Calculated properties

At the r²SCAN shifted to the HSE06 gap+SOC level, Na2SrPbBr6 (space group R3) shows a direct optical absorption onset E_onset at 1 μm⁻¹ of 4.02 eV, a calculated excess of the optical onset over the energy gap of 0.02 eV, a direct optical absorption onset E_onset at 10 μm⁻¹ of 4.02 eV, a linear absorption coefficient (direct transitions, 589 nm) of 0.00 per μm and an ideal solar cell efficiency for a 0.5 μm thick absorber with direct absorption only of 0.0 %.
At the r²SCAN level, the (0001) surface plane of Y2Ni2Se (space group R-3m) shows a surface energy γ of 1.06 J/m^2.
According to r²SCAN, K2Zn(SeO3)2 (space group R-3m) has an average Bader charge of K of 0.87 e, an average Bader charge of Zn of 1.40 e, an average Bader charge of Se of 1.98 e and an average Bader charge of O of -1.18 e.
According to r²SCAN+rVV10 with HSE06 band edges, the TiNBr/CdPSe3 vdW heterojunction has a conduction band offset (TiNBr relative to CdPSe3) of -1.48 eV.
At the strained cells' levels (r²SCAN, without spin-orbit coupling) level, PoSe2 (space group P-3m1) (temperature: 600, bands: hse06, carriers: electrons, doping: 19) shows an electron DP constant of 5.2 eV.
According to HSE06, Y3UZr2N6 (space group C2/m) has a calculated E_g of 0.00 eV.
At the r²SCAN level, La6ZrO12 (space group R-3) shows a total magnetic moment per atom of 0.11 μB/atom.
At the r²SCAN+rVV10 level, La8P3Se5 (space group R-3m) shows a L* of 47, an a* of -10, a b* value of -16 and a chroma in the CIE L*a*b* colour space of 19.
At the r²SCAN level, Sr4Zn2Ga (space group R-3m) shows an average Bader charge of Sr of 1.18 e, an average Bader charge of Zn of -1.57 e and an average Bader charge of Ga of -1.57 e.
According to r²SCAN+U+rVV10, Sn2W3Cl14 (space group P1) has a shortest W–Cl bond length of 2.31 Å and a shortest Sn–Cl bond length of 2.42 Å.
At the r²SCAN level, TaRuSi (space group Pnma) shows a resistivity–mean free path product along the worst axis of 22.4 ×10⁻¹⁶ Ω m².
At the r²SCAN level, YbGeF7 (space group P21) shows a V_zz(Ge) of -2.11 ×10²¹ V/m², an asymmetry parameter of the electric field gradient at Ge of 0.77, an abs(C_Q) for Ge of 10.0 MHz and a highest pure quadrupole resonance frequency of germanium of 1.59 MHz.